Calculated properties

HSE06 hybrid DFT run on GaInSe3TeZn (space group P1, #1), -2.4% uniaxial strain parallel to [100] finished: distance from Se to its farthest first-shell neighbor = 2.612 Å, mean strain normal to the load axis = 0.776 %
r²SCAN+D3(BJ) run on C14N2H6SeS (space group P1, #1), pressurized to 6 GPa finished: distance from Se to its farthest first-shell neighbor = 1.884 Å, ΔV/V0 = -20.45 %
r²SCAN+D3(BJ) run on VReSe4 (vanadium rhenium selenide) (space group Cm, #8), pressurized to 4 GPa finished: distance from Se to its farthest first-shell neighbor = 2.565 Å, ΔV/V0 = -7.333 %